Compound	Space group	Theory	E_f [eV per atom]
intermetallic CrPt12In3	P4/mmm	r2SCAN	-0.41
Mg6Zn2In	Immm	r2SCAN	-0.07
EuAl2Te4	P4/nbm	r2SCAN+rVV10	-0.97
SrCaAg2	Amm2	r2SCAN	-0.29
ordered PtSe0.25S0.75	P-4m2	r2SCAN	-0.49
intermetallic Pt9AgZn2	P4/mmm	r2SCAN	-0.25
Si2B2O7	P2_1/c	r2SCAN	-2.59
SrCaB4C4	P4/nbm	PET-OMAD-S (machine-learned potential)	-0.34